{"compound": "Ag2TlNbO4", "space_group": "I-42m", "system": "on the lattice of Na2TlNbO4", "method": "DD-r2SCANH", "calculated smallest direct gap [eV]": 4.018}
{"compound": "tetragonal GaInLi2S4", "space_group": "I-4, tetragonal", "method": "DD-r2SCANH", "calculated smallest direct gap [eV]": 4.458}
{"compound": "BaCaBiF", "space_group": "P4/nmm", "method": "HSE", "calculated smallest direct gap [eV]": 1.677}
{"compound": "rhombohedral As4Ga4InP", "space_group": "R3m, rhombohedral", "system": "under an applied pressure of 6 GPa", "method": "HSE", "calculated smallest direct gap [eV]": 1.304}
{"compound": "monoclinic SSe3SiSn", "space_group": "P2_1/m, monoclinic", "method": "HSE12", "calculated smallest direct gap [eV]": 1.754}
{"compound": "orthorhombic AsSbTe3", "space_group": "Pnma, orthorhombic", "method": "PBEsol+D3", "calculated smallest direct gap [eV]": 0.511}
{"compound": "tetragonal Be3O4Zn", "space_group": "I-42m, tetragonal", "method": "r²SCAN", "calculated smallest direct gap [eV]": 5.132}
{"compound": "pyrochlore Ca2O7Ta2", "method": "r2SCANh", "calculated smallest direct gap [eV]": 3.565}
{"compound": "trigonal S6Sn2Ti", "space_group": "P-31m, trigonal", "method": "r2SCAN+rVV10", "calculated smallest direct gap [eV]": 0.560}
{"compound": "cubic Ag3FO4Se", "space_group": "P-43m, cubic", "method": "r²SCAN", "calculated smallest direct gap [eV]": 1.518}
{"compound": "rhombohedral AlGa2N4Sc", "space_group": "R-3m, rhombohedral", "method": "GGA-PBEsol", "calculated smallest direct gap [eV]": 2.246}
{"compound": "HgTe", "space_group": "P3221", "system": "-1% biaxial strain in the (11-20) plane", "method": "AM05", "calculated smallest direct gap [eV]": 0.607, "experiment": "unstrained HgTe (zincblende, F-43m): band gap = 0.0 eV (298 K, zero-gap, direct)"}